Computed values

| compound | symmetry | case | theory | result |
|---|---|---|---|---|
| orthorhombic Sr3GeS4 | Pmn21 | n-type carriers | r²SCAN + spin-orbit coupling | highest power factor over relaxation time (with a coefficient of at least 100 microvolt per K, 600 K) 21 ×10¹⁰ W/(m K² s) |
| HgCd3Te4 | P-43m | electrons | HSE06 + spin-orbit coupling | highest power factor over relaxation time (300 K) 1.0 ×10¹⁰ W/(m K² s); highest power factor over relaxation time (600 K) 2.8 ×10¹⁰ W/(m K² s); highest power factor over relaxation time (900 K) 6.5 ×10¹⁰ W/(m K² s) |